HSE06 hybrid DFT gives Ba3Cr2TaO9 (Ama2) a computed bandgap energy of 1.01 eV.
r2SCAN meta-GGA predicts that Laᵢ migration in GaSb (zinc-blende, q=+3) has a barrier to long-range migration in 3D of 1.85 eV.
r²SCAN+U gives MnO₃Zr (R3c) a spontaneous polarization P_s of 68.6 μC/cm², an upper limit of the energy barrier to polarisation reversal of 43.6 meV/atom, a potential-well depth of the polar phase (upper limit) of 43.6 meV/atom, an upper limit of the intrinsic coercive field of 13.0 MV/cm and a total-energy difference E(nonpolar reference) − E(polar) of 43.6 meV/atom.
r²SCAN+rVV10 gives TbMg(100) (Pm3̄m) on a CuRhO₂(011̄2) (R3̄m) substrate a shortest interfacial contact distance of 2.15 Å and an interfacial dipole of -1.43 eV.
vdW-DF3-opt1 predicts that BrFILa (R3m) has a computed largest spacing between adjacent energy levels near the Fermi level of 2.907 eV and a computed energy gap between occupied and unoccupied states of 2.907 eV.
r2SCAN meta-GGA gives Sc4SnC2S (P-6m2) an ε_2 at 0.5 eV excluding the intraband (Drude) term of 1.1, an ε_2 at 0.75 eV excluding the intraband (Drude) term of 1.4, an ε_2 at 1 eV excluding the intraband (Drude) term of 3.6, an ε_2 at 1.25 eV excluding the intraband (Drude) term of 11, an ε_2 at 1.5 eV excluding the intraband (Drude) term of 16 and an ε_2 at 2 eV excluding the intraband (Drude) term of 14.
r²SCAN+SOC gives holes in CaB6 (Pm-3m) (remark: The undoped crystal's own electrons and holes change the coefficient by 10 μV/K or more up to 10²⁰ per cm³ at 300 K, up to 10²⁰ at 600 K and up to 10²⁰ at 900 K, and the second set's often at heavier doping and lower temperature too. Those values hang on the overlap, and on giving electrons and holes the same relaxation time. r2SCAN can close a real gap. HSE06 gives these bands a gap of 0.37 eV) a thermopower S with 1e+18 carriers/cm³ at 300 K of 19 μV/K, a thermopower S with 1e+19 carriers/cm³ at 300 K of 34 μV/K, a thermopower S with 1e+20 carriers/cm³ at 300 K of 89 μV/K and a thermopower S with 1e+21 carriers/cm³ at 300 K of 36 μV/K.
r²SCAN with HSE06 band edges predicts that a Fe dopant on a Hf site (Fe_Hf) in CaHf₄O₁₂Sr₃ (Pm) (on the 2c site with fractional coordinates (0.49, 0.25, 0.97)) has a trap level E_t − E_v (1+/0) of 1.81 eV and a trap depth E_c − E_t (1+/0) of 4.10 eV.
r2SCAN meta-GGA gives amorphous Tb0.8Si0.2O1.6 on SiGe (remark: a learned potential made the glass; this method failed its lab check) a volumetric mass density of the gate dielectric of 6.935 g/cm3 and a high-frequency dielectric constant of the insulator of 3.522.
r2SCAN meta-GGA gives TiCuIn (Cmcm) an electric field gradient V_zz at Ti of 1.09 ×10²¹ V/m², an EFG asymmetry (Ti) of 0.57, a magnitude of C_Q(Ti) of 6.49 MHz, a max. NQR freq. (Ti) of 1.34 MHz, an electric field gradient V_zz at Cu of 0.40 ×10²¹ V/m² and an EFG asymmetry (Cu) of 0.12.
r²SCAN+SOC predicts that C28H24Cd2N6O12 (P-1) has a valence-band spin splitting Δ_v of 0.00 meV, a valence-band spin-splitting coefficient α of 0.00 eV Å, a CB spin splitting of 0.00 meV and a conduction-band spin-splitting coefficient α of 0.00 eV Å.
r2SCAN meta-GGA predicts that AsNi₃Se (Pmc2₁) has an average net Bader charge per Ni atom of 0.21 e, an average net Bader charge per As atom of -0.20 e and an average net Bader charge per Se atom of -0.43 e.
r²SCAN+U predicts that AgF₆NiSr (P2₁/c) has a max. phonon frequency of 504 1/cm, a highest zone-center longitudinal optical phonon frequency of 504 1/cm, a mean phonon frequency of 233 1/cm, a Θ_D from the first moment of the phonon DOS of 447 K, a largest phonon band gap of 0 1/cm and a vibrational energy at 0 K of 43.3 meV/atom.
r²SCAN+U gives BaNi₂O₈V₂ (R3̄) a mean Bader basin volume V_Bader of Ba of 24.0 Å^3, a mean Bader basin volume V_Bader of Ni of 8.4 Å^3, a mean Bader basin volume V_Bader of V of 7.3 Å^3 and a mean Bader basin volume V_Bader of O of 13.6 Å^3.
r2SCAN meta-GGA predicts that GePd₂Tb (Pnma) has a modulus of rigidity of 45.1 GPa, a Young's modulus of 121 GPa, a Poisson's coefficient ν of 0.34, a density of 10.1 g/cm3, a bulk modulus −V(∂P/∂V) of 127 GPa and a universal anisotropy index (5G_V/G_R + K_V/K_R − 6) of 0.21.
r2SCAN meta-GGA gives K2RhTe3O12 (R-3m) a hull distance of 0.0 meV/atom, an E_coh per atom of 3.91 eV atom⁻¹, a density of 4.91 g/cm3 and a ΔH_f (incl. SOC) of -1.234 eV atom⁻¹.